First-principles data

Mn4Co4GeSi3 [Pm] | r2SCAN | mean Bader basin volume V_Bader of Mn 10.8 Å^3 | mean Bader basin volume V_Bader of Co 12.6 Å^3 | mean Bader basin volume V_Bader of Ge 14.8 Å^3 | mean Bader basin volume V_Bader of Si 12.8 Å^3
Sc3Co2 [C2/m] | r2SCAN | mean Bader basin volume V_Bader of Sc 13.4 Å^3 | mean Bader basin volume V_Bader of Co 25.1 Å^3
Ba2MgAlTe5 [Cmc21] | r²SCAN+rVV10 | mean Bader basin volume V_Bader of Ba 28.0 Å^3 | mean Bader basin volume V_Bader of Mg 7.1 Å^3 | mean Bader basin volume V_Bader of Al 8.7 Å^3 | mean Bader basin volume V_Bader of Te 47.2 Å^3
Hf2ZrFe4Si4 [Immm] | r2SCAN | mean Bader basin volume V_Bader of Hf 12.9 Å^3 | mean Bader basin volume V_Bader of Zr 14.4 Å^3 | mean Bader basin volume V_Bader of Fe 13.0 Å^3 | mean Bader basin volume V_Bader of Si 17.0 Å^3
Hf5NiRu4 [P4/mmm] | r2SCAN | mean Bader basin volume V_Bader of Hf 13.1 Å^3 | mean Bader basin volume V_Bader of Ni 17.4 Å^3 | mean Bader basin volume V_Bader of Ru 21.0 Å^3
CaRhZn4 [Pmma] | r2SCAN | mean Bader basin volume V_Bader of Ca 14.2 Å^3 | mean Bader basin volume V_Bader of Rh 20.5 Å^3 | mean Bader basin volume V_Bader of Zn 17.9 Å^3
SrZnHf2N4 [Cmcm] | r2SCAN | mean Bader basin volume V_Bader of Sr 15.9 Å^3 | mean Bader basin volume V_Bader of Zn 9.3 Å^3 | mean Bader basin volume V_Bader of Hf 10.9 Å^3 | mean Bader basin volume V_Bader of N 14.2 Å^3
Ca2ScIn3 [Cmmm] | r2SCAN | mean Bader basin volume V_Bader of Ca 15.1 Å^3 | mean Bader basin volume V_Bader of Sc 14.3 Å^3 | mean Bader basin volume V_Bader of In 37.3 Å^3
Ca2Ir3Si5 [C2/c] | r2SCAN | mean Bader basin volume V_Bader of Ca 12.2 Å^3 | mean Bader basin volume V_Bader of Ir 24.2 Å^3 | mean Bader basin volume V_Bader of Si 13.6 Å^3
C24H38N4NiO4P2S4 [P-1] | r²SCAN+rVV10 | mean Bader basin volume V_Bader of S 31.9 Å^3
CoPdGa2 [P4/mmm] | r2SCAN | mean Bader basin volume V_Bader of Co 12.2 Å^3 | mean Bader basin volume V_Bader of Pd 16.5 Å^3 | mean Bader basin volume V_Bader of Ga 11.9 Å^3
Ba6PI3Br2 [C2/m] | r²SCAN+rVV10 | mean Bader basin volume V_Bader of Ba 31.1 Å^3 | mean Bader basin volume V_Bader of P 43.6 Å^3 | mean Bader basin volume V_Bader of I 51.0 Å^3 | mean Bader basin volume V_Bader of Br 38.6 Å^3